Task: estimate the r²SCAN with spin–orbit coupling result for α-ZnP2 in P43212.
Answer: undoped conductivity over relaxation time (900 K) 0.00048 ×10¹⁸ per Ω m s

Q: What does r²SCAN with HSE06 band edges give for substitutional Sr on the Ag site (Sr_Ag) in AgMoO2(PO4) in P21/c (Wyckoff position 4e at (0.08, 0.21, 0.13)) (remark: further charges may be stable)?
A: The transition level above valence band (+1/0) is 2.43 eV and the transition level below conduction band (+1/0) is 0.93 eV.

Q: What does PBEsol0 give for gold tin phosphide (Au3SnP7) in P21/m (remark: doubtful)?
A: The calculated widest gap near the Fermi level is 1.054 eV and the calculated gap between filled and empty levels is 1.054 eV.

Q: What does DFT-r2SCAN give for the La-Ir-Sn compound La4IrSn in P21/m?
A: The electrons per atom (filled shells, La 5d) is 2.1, the band centre from the Fermi level (filled shells, La 5d) is -1.70 eV, the electrons per atom (filled shells, La 4f) is 0.2, the band centre from the Fermi level (filled shells, La 4f) is -1.67 eV, the electrons per atom (filled shells, Ir 5d) is 7.9 and the band centre from the Fermi level (filled shells, Ir 5d) is -2.83 eV.

Task: estimate the DFT-r2SCAN result for samarium cadmium germanide (Sm2CdGe2) in P4/mbm (remark: metallic, and in good metals electrons carry most of the heat).
Answer: bulk over shear modulus 1.59, longitudinal sound speed 4.24 km/s, transverse sound speed 2.48 km/s, mean sound speed 2.75 km/s, Debye temperature 286 K and minimum lattice thermal conductivity 0.62 W/(m K)

Task: estimate the DFT-r2SCAN result for the Ca-Pt-Zn compound Ca6PtZn5 in Cmmm.
Answer: reflectance (450 nm) 45 %, reflectance (550 nm) 42 %, reflectance (633 nm) 65 % and reflectance (650 nm) 69 %

Q: What does DFT-r2SCAN give for Ba3Ni2O5 in Cmmm?
A: The density is 6.306 g/cm³, the mean distance to the nearest neighbour is 2.138 Å, the lattice constant a is 3.967 Å, the lattice constant b is 21.62 Å, the lattice constant c is 3.742 Å and the mean distance from the Ba site to its first shell of neighbours is 2.709 Å.

Task: estimate the mTASK result for magnesium boronitride (Mg3BN3) in P4/mmm (remark: doubtful).
Answer: hole mass (harmonic mean over directions) 0.980 m_e

Task: estimate the DFT-HSE06 result for the Ta-Co-Mo compound Ta2CoMo6 in C2/m.
Answer: density of states within about 0.2 eV of the Fermi level 0.523 states/eV per atom, spin polarisation near the Fermi level 12.85 % and largest spin moment on one atom 2.115 μB

Task: estimate the r²SCAN+rVV10 shifted to the HSE06 gap result for FrLuMnSe3 in Cmcm.
Answer: refractive index at long wavelengths 2.29, electronic permittivity 5.24, refractive index at 589 nm 2.42, birefringence at long wavelengths 0.162, birefringence at 589 nm 0.230 and Abbe number 12

Q: What does DFT-HSE06 give for substitutional Si on the Nb site (Si_Nb) in a-Nb–O (28.6 at.% Nb and 71.4 at.% O) (average over sites) (remark: this method failed its lab check; a learned potential made the glass; the carrier often lies away from the defect)?
A: The transition level above valence band (-1/-2) is 4.00 eV, the transition level below conduction band (-1/-2) is 0.32 eV, the transition level above valence band (-2/-3) is 4.11 eV, the transition level below conduction band (-2/-3) is 0.20 eV, the transition level above valence band (-1/-3) is 4.05 eV and the transition level below conduction band (-1/-3) is 0.26 eV.

Task: estimate the DFT-HSE06 result for cesium mercury thallium chloride (CsHgTlCl6) in P312 (uniaxially strained by +1% along [11-20]).
Answer: volume 35.7 Å³ per atom

Q: What does r²SCAN+U give for nickel manganese oxide (Ni2Mn3O8) in C2/m?
A: The field gradient Vzz (Ni) is 4.03 ×10²¹ V/m², the field gradient's asymmetry (Ni) is 0.11, the quadrupole coupling size (Ni) is 15.8 MHz and the highest NQR line (Ni) is 7.90 MHz.

Task: estimate the PBE+U result for lithium trivanadate (LiV3O8) in P21/m (remark: the highest polar mode's).
Answer: TO phonon at Γ 1011 cm⁻¹

Q: What does r²SCAN with spin–orbit coupling give for electrons in the conduction band of silver vanadium oxide (AgV3O8) in P21/m (remark: The undoped crystal's own electrons and holes change the coefficient by 10 μV/K or more up to 10¹⁸ per cm³ at 600 K and up to 10¹⁹ at 900 K, and the second set's often at heavier doping and lower temperature too. Those values hang on the gap, and on giving electrons and holes the same relaxation time. r2SCAN usually makes a gap too narrow. HSE06 gives these bands a gap of 2.04 eV)?
A: The Seebeck coefficient at 600 K (doping 1e+18 per cm³) is -722 μV/K, the Seebeck coefficient at 600 K (doping 1e+19 per cm³) is -544 μV/K, the Seebeck coefficient at 600 K (doping 1e+20 per cm³) is -346 μV/K and the Seebeck coefficient at 600 K (doping 1e+21 per cm³) is -146 μV/K.

Task: estimate the r²SCAN+rVV10 result for C8H9Cl2NO4 in P-1.
Answer: distance to the next valence band 0.00 eV